Crystal & Space group & Theory & Plasma frequency [eV] & Rms Fermi velocity [×10⁵ m/s] & Resistivity times mean free path [×10⁻¹⁶ Ω m²] & Lowest plasma frequency [eV] & Highest plasma frequency [eV] & Resistivity times mean free path along best axis [×10⁻¹⁶ Ω m²] \\
\hline
Y$_4$MgZn & P4/mmm & r²SCAN & 2.29 & 2.50 & 25.9 & 1.33 & 2.64 & 19.7 \\
La$_2$FeCoSi$_2$ & P$\bar{4}$m2 & r²SCAN & 2.33 & 3.12 & 31.0 & 2.26 & 2.37 & 30.2 \\